DFT results

r²SCAN, harmonic run on Li3Ti3Ta5Ir8Si8 (Amm2) finished: ratio of the lowest phonon gap's upper edge to its lower (1 if there is no gap) by r2SCAN = 1.19, zero-point energy by r2SCAN = 45.2 meV per atom, vibrational entropy at 298 K by r2SCAN = 691 J/(mol K)
DFT-r2SCAN run on amorphous Co–Hf–Zr (71 at.% Co, 20 at.% Hf and 9 at.% Zr) (remark: a learned potential made the glass) finished: vibrational entropy at 300 K = 4.10 k_B per atom, zero-point energy = 30.8 meV/atom
DFT-r2SCAN run on Pd5Zn (Cmmm) finished: energy above hull = 4 meV/atom, cohesive energy = 3.90 eV/atom, states at Fermi level = 1.00 per eV per atom, unenhanced Sommerfeld coefficient = 14.10 mJ/(mol K²), density = 11.31 g/cm³
DFT-r2SCAN run on AuSn2 with Ni on 2 of 8 Au sites finished: volume change on forming from the elements = -0.19 %, heat of formation = -0.1628 eV/atom, energy above competing phases = 0.0134 eV/atom
PBEsol+DMFT run on Ni2Al3 (I4/mmm), under uniaxial strain of -2.4% in the [100] direction finished: electronic heat capacity coefficient γ = 3.115 mJ/(mol K²)
PBEsol+DMFT run on VCr2MgB4 (Pmmm) finished: electronic heat capacity coefficient γ = 8.472 mJ/(mol K²)
PBEsol+DMFT run on CoNi2Se4 (C2/m), biaxial ε_∥ = +1%, (010) plane finished: electronic heat capacity coefficient γ = 13.580 mJ/(mol K²)
DFT-r2SCAN run on Ti2MoSi (P4/mmm) finished: energy above hull = 57 meV/atom, cohesive energy = 5.44 eV/atom, states at Fermi level = 0.38 per eV per atom, unenhanced Sommerfeld coefficient = 3.56 mJ/(mol K²), density = 6.10 g/cm³
PET-OMAD, anharmonic (SCPH), on a structure that the potential relaxed and DFT didn't run on Cs2WO4 (cesium tungstate) (Pnma), temperature: 600 finished: vibrational entropy at 600 K by SCPH in a learned potential = 354.9 J/(mol K), temperature from which it is stable by SCPH in a learned potential = 0.0 K, anharmonicity σ, without zero-point motion, at 600 K by SCPH in a learned potential = 0.42
DFT-r2SCAN run on Rh4Pt5Zn (P4/mmm) finished: energy above hull = 32 meV/atom, cohesive energy = 5.29 eV/atom, states at Fermi level = 1.25 per eV per atom, unenhanced Sommerfeld coefficient = 29.5 mJ/(mol K²), density = 16.66 g/cm³, formation energy with spin-orbit coupling = -0.131 eV/atom
PET-OMAD-S (machine-learned potential) run on MgGa2Se4 (P-42m) finished: lowest optical phonon at the zone centre (negative if imaginary) = 73.20 cm⁻¹, mean linear thermal expansion coefficient at 300 K = 9.209 10⁻⁶/K, mean Grüneisen parameter at 300 K = 0.690, heat capacity at constant pressure at 300 K = 164.85 J/(mol K), entropy at 298.15 K = 251.86 J/(mol K)
DFT-r2SCAN run on Ca2Cu4SnGe3 (P-4m2) finished: energy above hull = 47 meV/atom, cohesive energy = 3.81 eV/atom, states at Fermi level = 0.35 per eV per atom, unenhanced Sommerfeld coefficient = 8.2 mJ/(mol K²), density = 6.14 g/cm³, formation energy with spin-orbit coupling = -0.348 eV/atom
DFT-r2SCAN run on Ta4Nb2Ga3C3 (C2/c) finished: energy above hull = 6 meV/atom, cohesive energy = 6.93 eV/atom, states at Fermi level = 0.39 per eV per atom, unenhanced Sommerfeld coefficient = 11.2 mJ/(mol K²), density = 11.2 g/cm³, formation energy with spin-orbit coupling = -0.591 eV/atom
DFT-r2SCAN run on Mg2AlB6 (R-3m) finished: mean linear thermal expansion coefficient at 300 K = 8.159 10⁻⁶/K, mean Grüneisen parameter at 300 K = 1.435, heat capacity at constant pressure at 300 K = 141.57 J/(mol K), entropy at 298.15 K = 97.74 J/(mol K)
PBEsol+DMFT run on Y2CoRu3P4 (C222), biaxial ε_∥ = +2%, (001) plane finished: electronic heat capacity coefficient γ = 22.04 mJ/(mol K²)
PBEsol+DMFT run on MnAl4 (I4/m) finished: electronic heat capacity coefficient γ = 49.405 mJ/(mol K²)